Simulation summary

Q: What does PBEsol give for Zr4TaNbMo2N8 in Fmm2?
A: The volume of the unit cell is 695.5 Å³ and the number of atoms in the cell is 64.

Q: What does vdW-DF3-opt2 give for BaZn2GeAs in I4mm?
A: The volume of the unit cell is 221.6 Å³ and the number of atoms in the cell is 10.

Task: estimate the PBEsol+D3(BJ) result for trigonal As$_{2}$Mg$_{2}$Sr in #164.
Answer: volume of the unit cell (5 atoms) 119.2 Å³ and volume per atom 23.85 Å³

Q: What does r²SCAN give for Co5Al4Ge in R-3m?
A: The volume of the unit cell (hexagonal axes, Z = 3) is 343.8 Å³ and the volume per atom is 11.46 Å³.

Q: What does rVV10 give for orthorhombic CH$_{3}$SiNO in #62?
A: The volume of the unit cell is 341.0 Å³ and the number of atoms in the cell is 28.

Q: What does r²SCAN give for YbO2 in C2/m?
A: The volume of the unit cell is 146.4 Å³ and the number of atoms in the cell is 12.

Q: What does r²SCAN+rVV10 give for trigonal Cl$_{6}$InNa$_{3}$ in #163?
A: The volume of the unit cell (Z = 2) is 497.0 Å³.

Task: estimate the r²SCAN0 result for orthorhombic CsCuS$_{3}$Zr in #63.
Answer: volume of the unit cell 575.8 Å³ and number of formula units Z 4